r2SCAN meta-GGA run on In1 S1 (Pnnm) finished: vibrational contribution to the entropy at 50 K = 10.4 J/(mol K), vibrational contribution to the entropy at 100 K = 26.2 J/(mol K), vibrational contribution to the entropy at 200 K = 51.8 J/(mol K), vibrational contribution to the entropy at 298 K = 69.6 J/(mol K), vibrational contribution to the entropy at 600 K = 103.0 J/(mol K), vibrational contribution to the entropy at 1000 K = 128.2 J/(mol K) [observed: standard entropy 67 J/(mol K) (298.15 K)]
r2SCAN+U+rVV10 run on K3VBr6 (R-3c) finished: vibrational contribution to the entropy at 50 K = 82 J/(mol K), vibrational contribution to the entropy at 100 K = 196 J/(mol K), vibrational contribution to the entropy at 200 K = 348 J/(mol K), vibrational contribution to the entropy at 298 K = 443 J/(mol K), vibrational contribution to the entropy at 600 K = 614 J/(mol K), vibrational contribution to the entropy at 1000 K = 741 J/(mol K)
r2SCAN+U run on beta-NiUO4 finished: vibrational contribution to the entropy at 50 K = 9.0 J/(mol K), vibrational contribution to the entropy at 100 K = 32.4 J/(mol K), vibrational contribution to the entropy at 200 K = 85.2 J/(mol K), vibrational contribution to the entropy at 298 K = 129.0 J/(mol K), vibrational contribution to the entropy at 600 K = 220.8 J/(mol K), vibrational contribution to the entropy at 1000 K = 294.0 J/(mol K)
r2SCAN+U run on CaMoF6 (R-3) finished: vibrational contribution to the entropy at 50 K = 30.4 J/(mol K), vibrational contribution to the entropy at 100 K = 79.2 J/(mol K), vibrational contribution to the entropy at 200 K = 164.8 J/(mol K), vibrational contribution to the entropy at 298 K = 228.8 J/(mol K), vibrational contribution to the entropy at 600 K = 356.8 J/(mol K), vibrational contribution to the entropy at 1000 K = 456.0 J/(mol K)
r2SCAN meta-GGA run on Ag2 Cr2 Pd1 S6 (C2/m) finished: vibrational contribution to the entropy at 50 K = 48 J/(mol K), vibrational contribution to the entropy at 100 K = 113 J/(mol K), vibrational contribution to the entropy at 200 K = 235 J/(mol K), vibrational contribution to the entropy at 298 K = 328 J/(mol K), vibrational contribution to the entropy at 600 K = 507 J/(mol K), vibrational contribution to the entropy at 1000 K = 646 J/(mol K)
r2SCAN+U run on NiVO3 (P-1) finished: vibrational contribution to the entropy at 50 K = 2.5 J/(mol K), vibrational contribution to the entropy at 100 K = 14.0 J/(mol K), vibrational contribution to the entropy at 200 K = 49.0 J/(mol K), vibrational contribution to the entropy at 298 K = 82.0 J/(mol K), vibrational contribution to the entropy at 600 K = 156.0 J/(mol K), vibrational contribution to the entropy at 1000 K = 216.5 J/(mol K)
r2SCAN+U run on Ni3O4 (Cmmm) finished: vibrational contribution to the entropy at 50 K = 3.5 J/(mol K), vibrational contribution to the entropy at 100 K = 18.2 J/(mol K), vibrational contribution to the entropy at 200 K = 63.0 J/(mol K), vibrational contribution to the entropy at 298 K = 107.8 J/(mol K), vibrational contribution to the entropy at 600 K = 210.0 J/(mol K), vibrational contribution to the entropy at 1000 K = 294.7 J/(mol K)
r2SCAN meta-GGA run on Ba2 O4 Si1 (P21/m) finished: vibrational contribution to the entropy at 50 K = 22.4 J/(mol K), vibrational contribution to the entropy at 100 K = 61.6 J/(mol K), vibrational contribution to the entropy at 200 K = 126.7 J/(mol K), vibrational contribution to the entropy at 298 K = 175.7 J/(mol K), vibrational contribution to the entropy at 600 K = 278.6 J/(mol K), vibrational contribution to the entropy at 1000 K = 363.3 J/(mol K) [observed: Ba2 O4 Si1 (orthorhombic, Pnma): standard entropy 177.8 J/(mol K) (298 K)]
r2SCAN meta-GGA run on Ga1 Re1 Si1 (P4/nmm) finished: vibrational contribution to the entropy at 50 K = 3.6 J/(mol K), vibrational contribution to the entropy at 100 K = 19.2 J/(mol K), vibrational contribution to the entropy at 200 K = 52.2 J/(mol K), vibrational contribution to the entropy at 298 K = 77.4 J/(mol K), vibrational contribution to the entropy at 600 K = 126.3 J/(mol K), vibrational contribution to the entropy at 1000 K = 163.8 J/(mol K)
r2SCAN meta-GGA run on Al2 O9 Y4 (P21/c) finished: vibrational contribution to the entropy at 50 K = 14 J/(mol K), vibrational contribution to the entropy at 100 K = 61 J/(mol K), vibrational contribution to the entropy at 200 K = 176 J/(mol K), vibrational contribution to the entropy at 298 K = 276 J/(mol K), vibrational contribution to the entropy at 600 K = 498 J/(mol K), vibrational contribution to the entropy at 1000 K = 678 J/(mol K)
r2SCAN+rVV10 run on ordered Sn0.5Ge0.5Te (R3m) finished: vibrational contribution to the entropy at 50 K = 19.6 J/(mol K), vibrational contribution to the entropy at 100 K = 44.0 J/(mol K), vibrational contribution to the entropy at 200 K = 75.2 J/(mol K), vibrational contribution to the entropy at 298 K = 94.6 J/(mol K), vibrational contribution to the entropy at 600 K = 129.0 J/(mol K), vibrational contribution to the entropy at 1000 K = 154.4 J/(mol K)
r2SCAN meta-GGA run on O7 Ru1 Sm3 (Amm2) finished: vibrational contribution to the entropy at 50 K = 22 J/(mol K), vibrational contribution to the entropy at 100 K = 69 J/(mol K), vibrational contribution to the entropy at 200 K = 164 J/(mol K), vibrational contribution to the entropy at 298 K = 243 J/(mol K), vibrational contribution to the entropy at 600 K = 412 J/(mol K), vibrational contribution to the entropy at 1000 K = 547 J/(mol K)